First-principles data

r2SCAN gives TiV₂MoO₆ (#146) (+1.2% equibiaxial strain in (112̄0)) (remark: doubtful) a lowest optical phonon frequency at Γ (imaginary shown as negative) of 182.5 1/cm.

TM gives ScTiNO₂ (#24) an E_f of -2.66 eV per atom.

r2SCAN predicts that Cs₂KAlH₆ (#225) has an E_above_hull of 0.0 meV per atom, a cohesion energy of 2.33 eV per atom and a ρ of 3.25 g/cm³.

r²SCAN+rVV10 predicts that Ca₂MnSb₂ (#36) has a separation of the two highest valence bands in the VBM spin channel of 0.01 eV.

r2SCAN predicts that NaAs (#19) has an average electron effective mass of 0.39 m_e.

r²SCAN+rVV10 predicts that Y₅AgTe₄ (#87) has a stiffness coefficient c16 of -19.4 GPa.

r²SCAN+rVV10 gives KAuCl₂ (#166) a K 3p orbital occupancy per atom of 6.0, a mean energy of the filled potassium 3p states measured from the valence band edge of -12.41 eV, an Au 5d orbital occupancy per atom of 9.6, a mean energy of the filled gold 5d states measured from the valence band edge of -1.87 eV, a Cl 3p orbital occupancy per atom of 5.6 and a mean energy of the filled chlorine 3p states measured from the valence band edge of -2.45 eV.

r²SCANh predicts that Ba2PH (P4/nmm) has a volume of 27.5 A^3/atom.

r²SCAN+rVV10 gives USnTe4 (Cmc21) an electron m* (∥ c) of 2.3 m_e, an electron effective mass along the a axis of 5.0 m_e and a b-axis electron effective mass of 29 m_e.

r2SCAN gives Au₃Ga₂Bi (#59) a shortest Au–Ga bond length of 2.54 Å and a shortest Au–Bi bond length of 3.08 Å.

r2SCAN gives V₆MnCo (#65) (+0.75% equibiaxial strain in (010)) a cell length a of 5.850 Å, a lattice parameter b of 17.33 Å, a lattice constant c of 5.850 Å, a ρ of 7.048 g/cm³, a mean nearest-neighbor separation of 2.512 Å and a shortest Co–neighbor distance in the first coordination shell of 2.528 Å.

r²SCAN+rVV10 predicts that SrF₂(110) on a BAs(110) substrate has a work of separation per unit area of 0.236 J m-2, a shortest film–substrate distance of 3.10 Å and a dipole-induced potential shift at the interface of -0.318 eV.